{"formula": "Ni2PtPd", "sg": "P4/mmm", "xc": "PBEsol+DMFT", "electronic heat capacity coefficient γ [mJ/(mol K²)]": 39.032}
{"formula": "Ni4BC", "sg": "P4/mmm", "xc": "PBEsol+DMFT", "electronic heat capacity coefficient γ [mJ/(mol K²)]": 4.182}
{"formula": "V4CN", "sg": "P-3m1", "case": "in the unit cell of Ta4CN", "xc": "PBEsol+DMFT", "electronic heat capacity coefficient γ [mJ/(mol K²)]": 15.006}
{"formula": "Al2CoFe", "sg": "P4/mmm", "xc": "PBEsol+DMFT", "electronic heat capacity coefficient γ [mJ/(mol K²)]": 16.888}
{"formula": "Li2RhAl", "sg": "F-43m", "xc": "PBEsol+DMFT", "electronic heat capacity coefficient γ [mJ/(mol K²)]": 3.068}
{"formula": "ZnPd2Co", "sg": "P4mm", "case": "(001)-plane biaxial strain: +1.5%, cell clamped out of plane", "xc": "PBEsol+DMFT", "electronic heat capacity coefficient γ [mJ/(mol K²)]": 45.72}
{"formula": "Ag3Ni5", "sg": "Cmmm", "case": "in the unit cell of Pd5Ag3", "xc": "PBEsol+DMFT", "electronic heat capacity coefficient γ [mJ/(mol K²)]": 251.60}
{"formula": "Ti2WS2Se4", "sg": "Cm", "xc": "PBEsol+DMFT", "electronic heat capacity coefficient γ [mJ/(mol K²)]": 7.371}
{"formula": "Sn2Rh", "sg": "I4/mcm", "case": "(001) biaxial strain, ε = +2%", "xc": "PBEsol+DMFT", "electronic heat capacity coefficient γ [mJ/(mol K²)]": 2.784}
{"formula": "SrCo2Sn2", "sg": "I4/mmm", "xc": "PBEsol+DMFT", "electronic heat capacity coefficient γ [mJ/(mol K²)]": 11.740}
{"formula": "Ir3Ni3Cr2", "sg": "Fmmm", "xc": "PBEsol+DMFT", "electronic heat capacity coefficient γ [mJ/(mol K²)]": 61.112}
{"formula": "NbYSi", "sg": "I4/mmm", "xc": "PBEsol+DMFT", "electronic heat capacity coefficient γ [mJ/(mol K²)]": 10.617}
{"formula": "Co3Si", "sg": "Pm-3m", "case": "(111) biaxial strain, ε = -0.75%", "xc": "PBEsol+DMFT", "electronic heat capacity coefficient γ [mJ/(mol K²)]": 30.472}
{"formula": "Cr3Ge", "sg": "Pm-3n", "xc": "PBEsol+DMFT", "electronic heat capacity coefficient γ [mJ/(mol K²)]": 9.320}
{"formula": "Al3NiPtRh", "sg": "P3m1", "xc": "PBEsol+DMFT", "electronic heat capacity coefficient γ [mJ/(mol K²)]": 7.560}
{"formula": "Ga2Ir2Fe2TaZr", "sg": "P-4m2", "xc": "PBEsol+DMFT", "electronic heat capacity coefficient γ [mJ/(mol K²)]": 23.544}
{"formula": "TiCu2AgSe4", "sg": "I-42m", "xc": "PBEsol+DMFT", "electronic heat capacity coefficient γ [mJ/(mol K²)]": 24.320}
{"formula": "Cu2Co5Ru", "sg": "Immm", "case": "sheared by +1.5% between the [001] and [100] axes", "xc": "PBEsol+DMFT", "electronic heat capacity coefficient γ [mJ/(mol K²)]": 132.40}
{"formula": "AlCo2Ru", "sg": "Fm-3m", "case": "(110) surface, 4.1 Å thick", "xc": "PBEsol+DMFT", "electronic heat capacity coefficient γ [mJ/(mol K²)]": 60.00}
{"formula": "PdTa", "sg": "P4/mmm", "xc": "PBEsol+DMFT", "electronic heat capacity coefficient γ [mJ/(mol K²)]": 3.522}
{"formula": "Pd2CoTi2Si4", "sg": "P-3m1", "xc": "PBEsol+DMFT", "electronic heat capacity coefficient γ [mJ/(mol K²)]": 19.458}
{"formula": "manganese aluminum (MnAl)", "sg": "P4/mmm", "case": "pressurized to 5 GPa", "xc": "PBEsol+DMFT", "electronic heat capacity coefficient γ [mJ/(mol K²)]": 41.78}
{"formula": "molybdenum mononitride (MoN)", "sg": "Pnma", "xc": "PBEsol+DMFT", "electronic heat capacity coefficient γ [mJ/(mol K²)]": 1.980}
{"formula": "InAu2Ni", "sg": "P4/mmm", "xc": "PBEsol+DMFT", "electronic heat capacity coefficient γ [mJ/(mol K²)]": 9.000}